{"compound": "La2Si2O7", "space_group": "P21/c", "system": "valence-band holes", "method": "r2SCAN + SOC", "S at carrier concentration 1e+18 cm⁻³ and T = 600 K [uV/K]": 783, "S at carrier concentration 1e+19 cm⁻³ and T = 600 K [uV/K]": 584, "S at carrier concentration 1e+20 cm⁻³ and T = 600 K [uV/K]": 388, "S at carrier concentration 1e+21 cm⁻³ and T = 600 K [uV/K]": 206}
{"compound": "GaP(110) on YScO3(100)", "method": "r2SCAN+rVV10", "work of separation W_sep [J/m²]": 1.41, "minimum atom–atom distance between film and substrate [Å]": 1.93, "interface dipole Δ [eV]": 1.35}
{"compound": "Zn4InGaO7", "space_group": "P63/mmc", "system": "(10-10) surface, ending in Zn2GaO4 over Zn4In2O6, from the bulk band edges", "method": "HSE06 hybrid DFT", "E_vac − E_CBM [eV]": 4.13}
{"compound": "TiTaRe3", "space_group": "Fmm2", "method": "MACE-MPA-0 (machine-learned potential)", "ΔEf [eV atom⁻¹]": -0.15}